DFT results

compound  space group  system  functional  result
Tl₂VCl₄  I4/mmm  -  r2SCAN+U+rVV10  electric field gradient (EFG) Vzz at thallium nuclei -3.43 ×10²¹ V/m²; EFG asymmetry (Tl) 0.00; electric field gradient (EFG) Vzz at vanadium nuclei -1.04 ×10²¹ V/m²; EFG asymmetry (V) 0.00; absolute value of eQV_zz/h at the vanadium nucleus 1.30 MHz; highest V NQR frequency 0.279 MHz
InGa₂AlSb₄  Amm2  -  r²SCAN  maximum distance from Al to its first-shell neighbors 2.709 Å
chalcopyrite magnesium silicon phosphide  -  rhenium on the silicon site, substituted fraction x = 1/8  HSE06  unit-cell parameter a 5.699 Å; unit cell dimension c 10.30 Å; ⟨dNN⟩ (dopant site, 4-fold coordination) 2.278 Å; per-atom volume change ΔV/V0 0.910 %
MgIrO₄  Pnc2  evaluated at temperature T = 300 K  r²SCAN  median group velocity of heat-carrying phonons along the direction of highest thermal conductivity 2.7 km s⁻¹; κ-weighted median phonon lifetime for transport along the most conductive direction 18 ps
Cs₃AgPo  P6₃/m  -  r2SCAN+rVV10  electronic density of states at the Fermi level N(EF) 0.28 per eV per atom
Ti2CrCo  P4/mmm  -  r²SCAN  G-modulus 90.7 GPa; modulus of elasticity 225 GPa; Poisson's ratio ν 0.24; mass density 6.23 g/cm3; bulk modulus of elasticity 144 GPa; universal elastic anisotropy index 0.04
CuSn2S4  Fd-3m  -  r²SCAN  ħω_p 3.21 eV; root mean square (RMS) electron velocity on the Fermi surface 4.44 ×10⁵ m/s; ρ0λ product 22.4 ×10⁻¹⁶ Ω m²
(001)-oriented CsHg₂GaTe₄ surface  I222  4.7 Å slab  PBEsol  surface formation energy 0.1 J m-2